Calculated properties

formula & symmetry & functional & result \\
\hline
Ca3(BO3)P & P63/mmc & r2SCAN & magnetic moment per formula unit 0.00 μB \\
Ni$_{4}$La$_{3}$Ge$_{4}$ & No. 71 & r2SCAN & total magnetic moment 0.00 μB/formula unit \\
MnY₄O₇ & C2/m & PBE+U & total magnetization per formula unit 0.00 μ_B \\
cubic potassium fluorogermanate & - & r2SCAN & magnetic moment per formula unit 0.00 μB \\